Calculated properties

We ran r2SCAN+rVV10 on ScSe(100) (Fm3̄m) on top of ScAuSn(110) (F4̄3m) (remark: this method failed a lab check: work of separation) and found that its interface separation energy is 1.41 J/m².

When TiAlN₂(001) (P4/mmm) [rock salt (100)] on top of Ga(111) (Cmce) is calculated with r2SCAN+rVV10, the interface separation energy is 1.65 J/m², the shortest interfacial contact distance is 2.23 angstrom and the Φ(TiAlN₂) − Φ(Ga) is -2.60 eV.

We ran r2SCAN+rVV10 on KBr(100) (Fm3̄m) on top of Y₂SiO₅(101̄) (C2/c) and found that its interface separation energy is 0.788 J/m², its shortest interfacial contact distance is 2.56 angstrom and its interfacial dipole shift is -1.39 eV.

When KPrS₂(101̄4) (R3̄m) on top of BaTiO₃(112̄0) (R3m) is calculated with r2SCAN+rVV10, the interface separation energy is 0.76 J/m², the shortest interfacial contact distance is 2.39 angstrom and the interfacial dipole shift is 0.11 eV.

We ran r2SCAN+rVV10 on InAs(111)A (F4̄3m) on top of CaMg₂As₂(0001) (P3̄m1) and found that its interface separation energy is 1.14 J/m², its shortest interfacial contact distance is 2.66 angstrom and its interfacial dipole shift is 0.60 eV.

We ran r2SCAN+rVV10 on the Pd(111)/BaO-terminated BaZrO₃(001) interface (remark: this method failed a lab check: a work of adhesion's change between two substrates) and found that its work of interfacial separation per unit area is 1.02 J/m², its adhesion work (no more than twice the surface energy of the metal) is 1.02 J/m² and its contact angle (CA) is 117 deg.

We ran r2SCAN+rVV10 on BaF₂(110) (Fm3̄m) on top of TiO₂(101) (I4₁/amd) and found that its interface separation energy is 0.646 J/m², its shortest interfacial contact distance is 1.96 angstrom and its interfacial dipole shift is -2.05 eV.

We ran r2SCAN+rVV10 on the Ba(110)/TiN(110) interface and found that its work of interfacial separation per unit area is 2.15 J/m², its adhesion work (no more than twice the surface energy of the metal) is 0.80 J/m², its contact angle (CA) is 0 deg and its film–substrate separation is 2.35 angstrom.

When the Cu(001)/Sr-terminated SrVO₃(001) interface is calculated with r2SCAN+rVV10, the work of interfacial separation per unit area is 0.97 J/m², the adhesion work (no more than twice the surface energy of the metal) is 0.97 J/m² and the contact angle (CA) is 121 deg.

When Ba₃V₂O₈(011̄2) (R3̄m) on top of CuGaS₂(101) (I4̄2d) is calculated with r2SCAN+rVV10, the interface separation energy is 0.829 J/m², the shortest interfacial contact distance is 1.86 angstrom and the interfacial dipole shift is -1.83 eV.

When ZnAs(010) (Pbca) on top of InGaSb₂(100) (P4̄m2) [zincblende (110)] is calculated with r2SCAN+rVV10, the interface separation energy is 0.73 J/m², the shortest interfacial contact distance is 2.40 angstrom and the interfacial dipole shift is -0.07 eV.

We ran r2SCAN+rVV10 on Na₂S(111) (Fm3̄m) on top of Al₂O₃(0001) (R3̄c) and found that its interface separation energy is 2.03 J/m², its shortest interfacial contact distance is 2.30 angstrom and its interfacial dipole shift is -2.49 eV.